* Ti3C2N in Immm: anisotropic Eliashberg theory in r²SCAN anisotropic Eliashberg Tc (r2SCAN, with any spin-orbit correction) 0.6 K
* monoclinic CaO₁₂Sr₃V₄ in P2/m: r²SCAN+U average Bader charge of Sr 1.63 e, average Bader charge of Ca 1.64 e, average Bader charge of V 2.21 e, average Bader charge of O -1.28 e